When triclinic C<sub>38</sub>H<sub>30</sub>N<sub>2</sub>O<sub>2</sub> (P-1) is calculated with r2SCAN+rVV10 shifted to the HSE06 gap, the threshold energy for direct absorption of 1 per micrometer is 2.94 eV, the theoretical excess of the optical onset over the energy gap is 0.03 eV, the threshold energy for direct absorption of 10 per micrometer is 2.98 eV, the direct-transition absorption coefficient α(589 nm) is 0.00 per μm and the ideal solar cell efficiency for a 0.5 μm thick absorber with direct absorption only is 5.2 %.
When hexagonal MoNi<sub>5</sub> (P-62m) is calculated with DFT-r2SCAN, the density of states within about 0.2 eV of the Fermi energy is 1.106 states/eV per atom.
When rhombohedral Cu<sub>9</sub>S<sub>5</sub> is calculated with r2SCAN+rVV10, the formation energy from the elements is -0.17 eV per atom.
When orthorhombic Ca<sub>2</sub>IrPdZn (Imm2) is calculated with DFT-r2SCAN, the electron-phonon coupling parameter λ<sub>ep</sub> is 0.23, the relative contribution of the three lowest phonon branches to λ is 36 %, the superconducting T<sub>c</sub> is 0.00 K, the T<sub>c</sub> (anisotropic) is 0.00 K, the phonon-enhanced Sommerfeld coefficient is 5.2 mJ/(K² mol of formula units) and the sum of the spin-up and spin-down DOS at the Fermi energy is 0.36 per eV per atom.
When monoclinic ordered MoTe<sub>0.5</sub>Se<sub>1.5</sub> (Pm) is calculated with r2SCAN+rVV10, the volume per atom is 22.6 Å3/atom.
We ran WC on MgCd2As2 (P-3m1) and found that its lowest zone-center optical phonon frequency (negative if imaginary) is 70.30 1/cm.
When the random-alloy phase of Nb<sub>0.233</sub>W<sub>0.767</sub>B (Cmcm) is calculated with DFT-r2SCAN, the mixing energy per atom (ΔE<sub>mix</sub>) is -15.7 meV per atom, the Ω (regular solution model) is -0.175 eV per shared site, the density ρ is 13.64 g/cm^3 and the (V − V<sub>Vegard</sub>)/V<sub>Vegard</sub> is -0.3 %.
We ran r2SCAN+rVV10 on monoclinic GeSbSe<sub>2</sub>Y<sub>4</sub> (P2/m) and found that its unscreened Drude plasma energy is 3.71 eV, its unscreened plasma energy (minimum over polarisation directions) is 3.63 eV, its energy of the lowest-lying plasmon is 0.98 eV, its photon-energy span of the clear window above the plasmon is 0.00 eV, its fraction of incident sunlight absorbed by an opaque specimen is 63 % and its visible light transmission (VLT) through a 10 nm film is 43 %.
When a self-localized hole in monoclinic Cs<sub>3</sub>PmPr<sub>2</sub>S<sub>6</sub> (C2/m) is calculated with r2SCAN+rVV10, the stabilisation energy of the self-trapped state is 0.08 eV, the level energy relative to the VBM (E − E<sub>VBM</sub>) is 0.48 eV and the structural distortion energy ΔE<sub>dist</sub> is 0.40 eV.
When rhombohedral GaRh<sub>2</sub>Sc<sub>4</sub> (R-3m) is calculated with DFT-r2SCAN, the ε<sub>2</sub>^inter(0.5 eV) is 52, the ε<sub>2</sub>^inter(0.75 eV) is 47, the ε<sub>2</sub>^inter(1 eV) is 34, the ε<sub>2</sub>^inter(1.25 eV) is 29, the ε<sub>2</sub>^inter(1.5 eV) is 20 and the ε<sub>2</sub>^inter(2 eV) is 15.
When rhombohedral Ga<sub>2</sub>MgS<sub>4</sub> (R-3m) is calculated with r2SCAN+rVV10 shifted to the HSE06 gap, the ordinary refractive index at 589 nm is 2.38 and the RI at 589 nm (along c) is 2.48.
When tetragonal La<sub>2</sub>PbSe (I4<sub>1</sub>/amd) is calculated with r2SCAN+rVV10, the EFG V<sub>zz</sub> (La) is 7.68 ×10²¹ V/m², the EFG asymmetry parameter η at the La site is 0.62, the La NQCC (absolute value) is 38.3 MHz, the position of the highest-frequency peak in the lanthanum NQR spectrum is 7.87 MHz, the EFG V<sub>zz</sub> (Pb) is -4.71 ×10²¹ V/m² and the EFG asymmetry parameter η at the Pb site is 0.00.
When monoclinic CuHfInS<sub>3</sub> (P2<sub>1</sub>/m) is calculated with r2SCAN shifted to the HSE06 gap, the theoretical excess of the optical onset over the energy gap is 0.42 eV, the threshold energy for direct absorption of 10 per micrometer is 2.56 eV, the direct-transition absorption coefficient α(589 nm) is 3.7 per μm and the ideal solar cell efficiency for a 0.5 μm thick absorber with direct absorption only is 22.4 %.
We ran r2SCAN+rVV10 with HSE06 band edges on Sn(110) (I4<sub>1</sub>/amd) on BaZrN<sub>2</sub>(001) (P4/nmm) (remark: this method failed a lab check: a barrier's change between two metals on one substrate) and found that its n-SBH is 0.122 eV and its p-SBH is 1.86 eV.
We ran PET-OMat-S+D3(BJ) (machine-learned potential) on a two-dimensional crystal of rhombohedral CaI<sub>2</sub> (R-3m) (1L) and found that its cleavage energy E<sub>cl</sub> is 0.18 J/m^2.
When rhombohedral Rh<sub>4</sub>SiZn<sub>3</sub> (R-3m) is calculated with DFT-r2SCAN, the bulk resistivity times mean free path along the axis where the product is largest is 14.0 ×10⁻¹⁶ Ω m².